Simulation summary

TiMo2B6 [R-3m] by DFT (PBE) → bulk modulus 281 GPa
AlB2-type TiB2 [P6/mmm, no. 191] by DFT (PBEsol) → electron-phonon coupling constant λ 0.114, electrons' mean free path at 300 K 41.18 nm